Simulation summary

r2SCAN run on tetragonal Ga2PtIrBa [P4/nmm, no. 129], neutral Ga vacancy (5-fold site), 30-atom cell finished: density of states within about 0.4 eV of the Fermi energy = 0.496 states/eV per atom
r2SCAN+D3(BJ) run on trigonal Zr5SSe8Te [P3m1, no. 156] finished: density of states within about 0.4 eV of the Fermi energy = 0.177 states/eV per atom
r2SCAN run on trigonal CuNi3Ca2Si2 [P3m1, no. 156], neutral Si antisite on the Cu site, 32-atom cell finished: density of states within about 0.4 eV of the Fermi energy = 0.461 states/eV per atom
r2SCAN run on triclinic Ni3CuCs4As4 [P1, no. 1] finished: density of states within about 0.4 eV of the Fermi energy = 0.589 states/eV per atom, CsCuAs–CsNiAs mixing energy (C2/m endmembers as reference) = 1.364 meV atom⁻¹
PBEsol run on tetragonal MnPdLaGe2 [I-4m2, no. 119], spins 120° spiral finished: density of states within about 0.4 eV of the Fermi energy = 0.565 states/eV per atom, maximum site-projected spin moment = 3.209 Bohr magnetons
r2SCAN run on B2 AlPd [Pm-3m, no. 221], Bi substituting for Al, 1 in 16 finished: density of states within about 0.4 eV of the Fermi energy = 0.310 states/eV per atom
r2SCAN run on tetragonal Ga2Ir4Sr4SiGe [I4mm, no. 107] finished: density of states within about 0.4 eV of the Fermi energy = 0.451 states/eV per atom
PBEsol run on cubic GaCuZr [F-43m, no. 216], Sc substituting for Zr, 1 in 8 finished: density of states within about 0.4 eV of the Fermi energy = 0.529 states/eV per atom
HSE06 run on orthorhombic Sc8Te3Se [Amm2, no. 38] finished: density of states within about 0.4 eV of the Fermi energy = 0.649 states/eV per atom
HSE06+D3(BJ) run on monoclinic Hf2TaS4TeSe [Cm, no. 8] finished: density of states within about 0.4 eV of the Fermi energy = 0.360 states/eV per atom, TaHf2S4Se2–TaHf2S4Te2 mixing energy (Cm endmembers as reference) = -0.783 meV atom⁻¹
r2SCAN run on trigonal Zn2Au2Ca3Sb4 [P-3m1, no. 164] finished: density of states within about 0.4 eV of the Fermi energy = 0.110 states/eV per atom
BEEF-vdW run on rhombohedral NiNb3Ta2 [R-3m, no. 166] finished: density of states within about 0.4 eV of the Fermi energy = 1.048 states/eV per atom
r2SCAN run on trigonal Zr3YC2S2 [P3m1, no. 156] finished: density of states within about 0.4 eV of the Fermi energy = 0.293 states/eV per atom
r2SCAN run on tetragonal InZn3Pt4Sr2 [P-4m2, no. 115], Tl substituting for In, 1 in 4 finished: density of states within about 0.4 eV of the Fermi energy = 0.342 states/eV per atom
HISS run on YCu6Ga6 [C2/m], neutral Ga vacancy (site 2 of 3), 26-atom cell finished: density of states within about 0.4 eV of the Fermi energy = 0.242 states/eV per atom
HISS run on B1 zirconium nitride, Li substituting for Zr, 12.5% Li finished: density of states within about 0.4 eV of the Fermi energy = 0.201 states/eV per atom
LDA run on PtTeSe [P-3m1] finished: density of states within about 0.4 eV of the Fermi energy = 0.354 states/eV per atom
mBEEF run on RuCoNi2Si8 [I4/mmm], neutral Ni-on-Si antisite (site 2 of 2), 24-atom cell finished: density of states within about 0.4 eV of the Fermi energy = 0.365 states/eV per atom
WC run on hexagonal CrZnN2 [P63mc, no. 186] finished: density of states within about 0.4 eV of the Fermi energy = 0.107 states/eV per atom
PBEsol run on VCoGe [Pnma], +2% biaxial strain in the (100) plane finished: density of states within about 0.4 eV of the Fermi energy = 1.018 states/eV per atom, E(ε) − E(0) = 10.45 meV atom⁻¹, average in-plane normal stress (+ tensile, − compressive) = 6.449 GPa
LDA run on tetragonal Pt3Cr [I4/mmm, no. 139], spins parallel finished: density of states within about 0.4 eV of the Fermi energy = 1.132 states/eV per atom, near-E_F spin polarization = 38.08 %, maximum site-projected spin moment = 1.890 Bohr magnetons; vs measured: Pt3Cr (Pm-3m): ordered moment = 2.22 μB (for Cr, 300 K, ordered alloy)
LDA run on tetragonal Sn8Au2NiCo [I4/mmm, no. 139] finished: density of states within about 0.4 eV of the Fermi energy = 0.504 states/eV per atom
WC run on trigonal MoW2Nb2C5 [P3m1, no. 156] finished: density of states within about 0.4 eV of the Fermi energy = 0.435 states/eV per atom
r2SCAN run on cubic Al12NbTi3 [Im-3m, no. 229] finished: density of states within about 0.4 eV of the Fermi energy = 0.538 states/eV per atom